Calculated properties

Formula	Symmetry	Method	Result
Nb2In	P-3m1	r2SCAN	conventional cell volume 57.18 Å³; number of atoms in the cell 3
Ag2Pt2ScY	Pm	HSE06	unit-cell volume 116.2 Å³; number of formula units Z 1
GaZn2AgO4	I-42m	HSE06	conventional cell volume 204.3 Å³; number of atoms in the cell 16
CaRuPb2O6	P21/c	SevenNet-l3i5 (machine-learned potential)	cell volume V 286.2 Å³; number of atoms in the cell 20
SnIn2CdN4	I-4	r2SCAN+rVV10	cell volume 247.4 Å³; number of formula units Z 2
gamma-AlTi	P4/mmm	MACE-MPA-0 (machine-learned potential)	conventional cell volume (Z = 1) 32.30 Å³
U3Si	I4/mcm	MS-PBEl	cell volume V (Z = 4) 290.6 Å³; volume per atom 18.16 Å³
Co3CuAl4	P4/mmm	MACE-MPA-0 (machine-learned potential)	cell volume V (Z = 1) 95.29 Å³